Computed values

Formula & Symmetry & Case & Method & Result \\
\hline
CsLuTh$_{3}$As$_{5}$ & R3m & - & PBE & V/N 29.7 Å³/atom \\
fcc Ir & Fm-3m & +3% biaxial strain in the (001) plane & PBE & ρλ perpendicular to the c-axis 3.621 10⁻¹⁶ Ω m²; ρλ product along [001] 4.142 10⁻¹⁶ Ω m²; E$_{strain}$ 43.24 meV per atom; average in-plane stress (σ$_{xx}$ + σ$_{yy}$)/2 (tensile > 0) 14.99 GPa \\